Within DFT (r2SCAN), Zr₈Y₂O₁₉ in No. 115 is found to have a volume of 11.8 Å³/atom.
Mg3Pd2CuIn3 in P-62m was studied in DFT (r2SCAN), where its volume equals 18.3 Å³/atom.
TiAgF₅ in No. 15 was studied in DFT (r2SCAN), where its volume equals 15.1 Å³/atom.
Cs₃TaO₈ in No. 121 was studied in DFT (r2SCAN), where its volume equals 19.1 Å³/atom.